Calculated properties

DFT (r2SCAN) predicts that Ca7Ge6 (Pnma) has an energy above hull of 14 meV/atom, a cohesive energy of 3.65 eV/atom, a states at Fermi level of 0.42 per eV per atom, an unenhanced Sommerfeld coefficient of 13.0 mJ/(mol K²) and a density of 3.57 g/cm³.

DFT (r2SCAN) gives Tm5Ni2In4 (Pbam) an energy above hull of 0.0 meV/atom, a states at Fermi level of 0.55 per eV per atom, an unenhanced Sommerfeld coefficient of 14.2 mJ/(mol K²) and a density of 9.67 g/cm³.

DFT (r2SCAN) predicts that ThNiPH (P4/nmm) has an energy above hull of 0.0 meV/atom, a cohesive energy of 5.10 eV/atom, a states at Fermi level of 0.09 per eV per atom, an unenhanced Sommerfeld coefficient of 0.88 mJ/(mol K²), a density of 9.28 g/cm³ and a formation energy with spin-orbit coupling of -1.020 eV/atom.

DFT (r2SCAN) predicts that TaAgAl2 (P4/mmm) has an energy above hull of 137 meV/atom, a cohesive energy of 4.63 eV/atom, a states at Fermi level of 0.24 per eV per atom, an unenhanced Sommerfeld coefficient of 2.24 mJ/(mol K²), a density of 8.85 g/cm³ and a formation energy with spin-orbit coupling of -0.128 eV/atom.

DFT (r2SCAN) predicts that Tm3Ni6Si2 (Im-3m) has an energy above hull of 0.0 meV/atom, a states at Fermi level of 0.26 per eV per atom, an unenhanced Sommerfeld coefficient of 6.7 mJ/(mol K²) and a density of 9.47 g/cm³.

r2SCAN+rVV10 predicts that SrPt2Bi4 (P42/mnm) has an energy above hull of 106 meV/atom, a cohesive energy of 3.89 eV/atom, a states at Fermi level of 0.47 per eV per atom, an unenhanced Sommerfeld coefficient of 7.77 mJ/(mol K²), a density of 11.63 g/cm³ and a formation energy with spin-orbit coupling of -0.328 eV/atom.

DFT (r2SCAN) gives Sc2NbCo2 (Immm) an energy above hull of 125 meV/atom, a cohesive energy of 4.90 eV/atom, a states at Fermi level of 0.69 per eV per atom, an unenhanced Sommerfeld coefficient of 8.15 mJ/(mol K²) and a density of 5.92 g/cm³.

DFT (r2SCAN) gives Ca3MgAg (P21/m) an energy above hull of 69 meV/atom, a cohesive energy of 2.28 eV/atom, a states at Fermi level of 0.73 per eV per atom, an unenhanced Sommerfeld coefficient of 8.60 mJ/(mol K²) and a density of 2.57 g/cm³.